DFT results

monoclinic AgNa₂F₄ in P2₁/c; r2SCAN; elastic constant (C11): 66.1 GPa; elastic constant (C12): 27.8 GPa; elastic constant (C13): 35.9 GPa; elastic constant (C22): 67.4 GPa; elastic constant (C23): 36.7 GPa; elastic constant (C33): 90.2 GPa
P63mc ZnO(10-10) on Pmn21 Cu2HgSiSe4(110); r²SCAN+rVV10; work of separation: 0.522 J/m²; shortest distance across: 2.02 Å; interface dipole: 0.248 eV
trigonal AlSiO₃ in P3̄1m, ε_biax = +1% in the (0001) plane; vdW-DF2; mean electron effective mass: 0.47 electron masses
rhombohedral ZnGeAsP(101̄1) slab in R3m, As-terminated, with Ge beneath; r2SCAN; work function: 5.19 eV